crystal, symmetry, case, functional, remark, result
Fm-3m YP(100) on I-43d Th3P4(100), -, -, r2SCAN+rVV10 with HSE06 band edges, this method failed a lab check: a barrier's change between two metals on one substrate, n-type Schottky barrier height 0.29 eV; p-type Schottky barrier height 0.26 eV
S1 Sb1 Y1, P4/nmm, -, PET-OMAD-S (machine-learned potential), -, B0 77 GPa
NaMgF3 (sodium magnesium fluoride), Cmcm, free carriers (electrons), r2SCAN + SOC, -, thermopower at room temperature for a doping level of 1e+18 cm⁻³ -415 μV K⁻¹; thermopower at room temperature for a doping level of 1e+19 cm⁻³ -224 μV K⁻¹; thermopower at room temperature for a doping level of 1e+20 cm⁻³ -74 μV K⁻¹
fergusonite SmNbO4, -, -, r2SCAN, -, m* of holes at 10° from the normal to (001) 1.3 m_e; hole effective mass mh* at 10° from [100] 2.0 m_e; hole effective mass along the b axis 6.9 m_e